Crystal & Space group & Case & Method & Remark & Result \\
\hline
LuSc₃S₄F₄ & I4mm, no. 107 & - & PBE0+SOC & - & shear modulus (Hill average) 57.84 GPa; Young's modulus (Hill average) 150.3 GPa; highest zone-centre vibration of the computed cell 431.2 cm⁻¹; energy of mixing from ScSF and LuSF in the P4/nmm structure 11.91 meV/atom; Poisson's ratio (Hill average) 0.300; longitudinal speed of sound in a polycrystal 6.336 km/s \\
TiSnO₄ & Pc, no. 7 & - & r2SCAN meta-GGA & - & net magnetic moment 0.00 μB per atom \\
InGaZnO4 & P2/m & Ga on Zn's site next to a vacancy of Zn, an ordered alloy & HSE06 hybrid DFT & the host may rearrange around Ga_Zn–v_Zn(+2); a lower state of Ga_Zn–v_Zn(+2) may be missing; the host may rearrange around v_Zn(+1); a lower state of v_Zn(+1) may be missing & binding energy (positive if they attract) (Fermi level at the valence band's top) 0.12 eV \\
delafossite YCuO2 & R-3m & - & r2SCAN+rVV10 & - & shear modulus 36 GPa; Young's modulus 98 GPa \\
SrGaNbO5 & C2/c & - & r2SCAN meta-GGA & - & electron density of states mass 1.2 m_e; effective density of conduction states at 300 K 3.3e+19 per cm³; distance to the next conduction band 0.15 eV; hole mass 3.3 m_e; hole density of states mass 5.6 m_e; effective density of valence states at 300 K 3.3e+20 per cm³ \\
UMoO₆ & P2₁/c, no. 14 & - & r2SCAN meta-GGA & - & bulk over shear modulus 0.94; longitudinal sound speed 2.87 km/s; transverse sound speed 1.90 km/s; mean sound speed 2.08 km/s; Debye temperature 243 K; minimum lattice thermal conductivity 0.57 W/(m K) \\
Cd₃HgSeS₂Te & Cm, no. 8 & - & HSE06 hybrid DFT & - & density 5.844 g/cm³; mean distance to the nearest neighbour 2.614 Å; lattice constant a 16.00 Å; lattice constant b 4.341 Å; lattice constant c 7.490 Å; β of the conventional cell 117.9 ° \\
Y2Ni2O7 & Fd-3m & N substituting for O (next to 2 Ni), 1 in 28 & vdW-DF & - & theoretical widest gap near the Fermi level 0.359 eV; theoretical gap between filled and empty levels 0.359 eV \\
Ba₃AlSe₄Cl & Pnma, no. 62 & - & r2SCAN+rVV10 shifted to the HSE06 gap & - & refractive index at long wavelengths 2.19; electronic permittivity 4.80; refractive index at 589 nm 2.28; birefringence at long wavelengths 0.042; birefringence at 589 nm 0.047; Abbe number 18 \\
ZrSi₂ contact to Si(001), with segregated B & - & - & r2SCAN with HSE06 band edges & this method failed its lab check & electron barrier 0.69 eV; hole barrier 0.43 eV \\
Bi₂ScS₄Br & P2₁/m, no. 11 & - & r2SCAN+rVV10 & - & volume 26.1 Å³ per atom \\
GaAl₃N₄ & Pmn2₁, no. 31 & hole carriers & r2SCAN+SOC & - & Seebeck coefficient at 300 K (doping 1e+18 per cm³) 550 μV/K; Seebeck coefficient at 300 K (doping 1e+19 per cm³) 354 μV/K; Seebeck coefficient at 300 K (doping 1e+20 per cm³) 175 μV/K; Seebeck coefficient at 300 K (doping 1e+21 per cm³) 92 μV/K \\
Ir₅Ga & Cmmm, no. 65 & - & r2SCAN meta-GGA & - & states at the Fermi level 0.84 per eV per atom \\
amorphous Al79P21 oxide & - & - & r2SCAN+rVV10 & a learned potential made the glass & harmonic heat capacity (500 K) 0.992 J/(g K); harmonic heat capacity (600 K) 1.05 J/(g K) \\
TaRuSb & F-43m, no. 216 & Sb vacancy defect (Vac_Sb), in the growth environment that most promotes this defect & r2SCAN with HSE06 band edges & further charges may be stable & formation energy with Fermi level at valence band top (charge +1) 4.31 eV; formation energy with Fermi level at valence band top (charge 0) 5.09 eV; formation energy with Fermi level at valence band top (charge -1) 5.97 eV; formation energy with Fermi level at valence band top (charge -2) 6.99 eV \\
Cs5Au4At & I4/m & - & r2SCAN meta-GGA & - & formation energy -0.55 eV per atom \\
Zn₂Ge₃O₈(0001) slab & P-3, no. 147 & - & r2SCAN meta-GGA & - & surface energy 0.57 J/m² \\
GaAl₆P₄As₃ & R3m, no. 160 & -1% (11-20) biaxial strain & r2SCAN meta-GGA & - & lowest optical phonon at the zone centre (negative if imaginary) 47.20 cm⁻¹ \\
Ba₂CuZnCr₂F₁₄ & C2/c, no. 15 & - & r2SCAN+U & - & field gradient Vzz (Cr) -1.93 ×10²¹ V/m²; field gradient's asymmetry (Cr) 0.31; quadrupole coupling size (Cr) 7.00 MHz; highest NQR line (Cr) 3.55 MHz \\
Ca₂GeSiN₄ & I-4, no. 82 & - & HSE06 hybrid DFT & - & theoretical band gap 5.07 eV \\
Ag₅Sn & R32, no. 155 & (10-10)-plane biaxial strain: +3.6%, cell clamped out of plane & r2SCAN meta-GGA & - & lowest optical phonon at the zone centre (negative if imaginary) 47.47 cm⁻¹ \\
Na₃Sr₃GaP₄ & P6₃mc, no. 186 & temperature: 600 K & r2SCAN+rVV10 & - & lattice thermal conductivity within one 100 nm grain (a) 0.73 W/(m K); lattice thermal conductivity within one 100 nm grain (b) 0.73 W/(m K); lattice thermal conductivity within one 100 nm grain (c) 0.79 W/(m K) \\
AuOF & R-3 & at 300 K & r2SCAN meta-GGA & - & frequency below which heat is carried in 100 nm grains (50%) 29 cm-1; frequency below which heat is carried in 100 nm grains (90%) 80 cm-1 \\
CoRh₂IrO₈ & P2/m, no. 10 & - & r2SCAN+U & - & magnetisation 0.047 T; spin polarisation at Fermi level -25 % \\